According to AK13, orthorhombic Al$_{5}$B$_{2}$P$_{5}$As$_{2}$ (space group Imm2, #44) has a calculated smallest direct gap of 1.316 eV.